First-principles data

r2SCAN+rVV10 predicts that cubic TmAu(110) deposited on α-GaGeTe(0001) has a shortest interatomic distance across the interface of 2.91 Å and an interface dipole Δ of -0.58 eV.